First-principles data

r2SCAN with spin–orbit coupling run on Ba3ZnON2 in P4/mmm, #123 (remark: The undoped crystal's own electrons and holes change the coefficient by 10 μV/K or more up to 10¹⁸ per cm³ at 600 K and up to 10¹⁹ at 900 K, and the second set's often at heavier doping and lower temperature too. Those values, of which some even have their sign reversed, hang on the gap, and on giving electrons and holes the same relaxation time. r2SCAN usually makes a gap too narrow. HSE06 gives these bands a gap of 1.21 eV) finished: undoped Seebeck coefficient (a, 300 K) = 162 μV/K, undoped Seebeck coefficient (a, 600 K) = 97 μV/K, undoped Seebeck coefficient (a, 900 K) = 61 μV/K, undoped Seebeck coefficient (c, 300 K) = -755 μV/K, undoped Seebeck coefficient (c, 600 K) = -507 μV/K, undoped Seebeck coefficient (c, 900 K) = -400 μV/K
PET-MAD-S 1.6 (machine-learned potential) run on NaAgYInI6 in R3, #146 finished: lowest optical phonon at the zone centre (negative if imaginary) = 30.25 cm⁻¹